Formula  Space group  Theory  Remark  Result
vacancy-ordered double perovskite rubidium hexabromoplatinate  -  r²SCAN+rVV10  -  conventional cell volume (36 atoms) 1108 Å³
Rb8O3F2  C2/m  r²SCAN+rVV10  -  conventional cell volume 727.7 Å³; number of formula units Z 2; volume per atom 27.99 Å³
Nb3AlN2  P63/mmc, #194  SevenNet-0 (machine-learned potential)  -  conventional cell volume 159.2 Å³; number of atoms in the cell 12
Sr2ThLi2S5  C2/m, #12  HSE06 hybrid DFT  -  conventional cell volume 463.2 Å³; number of formula units Z 2
Sc2RuRh  Fm-3m, #225  r²SCAN+rVV10  -  conventional cell volume (16 atoms) 259.0 Å³; volume per atom 16.19 Å³
LaZn3Al  I4mm, #107  r²SCAN+rVV10  -  conventional cell volume (Z = 2) 195.2 Å³; volume per atom 19.52 Å³
YRuCu  Cmcm, #63  r2SCAN meta-GGA  -  conventional cell volume 211.4 Å³; number of formula units Z 4
platinum silicide  P213, #198  PET-OMat-S (machine-learned potential)  -  conventional cell volume 122.9 Å³; number of atoms in the cell 8
Ga2MoO6  P42/mnm  WC  -  conventional cell volume 187.2 Å³; number of atoms in the cell 18
Rb3Y2ScSe3S3  C2/m  r2SCAN meta-GGA  -  conventional cell volume (Z = 4) 1343 Å³
HfTi3Se8  C2/m, #12  PET-MAD-S 1.6 (machine-learned potential)  -  conventional cell volume (24 atoms) 547.9 Å³; volume per atom 22.83 Å³
NiGe2SeTe2  I4/mmm, #139  r2SCAN meta-GGA  not the ground state; doubtful  conventional cell volume 269.9 Å³; number of atoms in the cell 12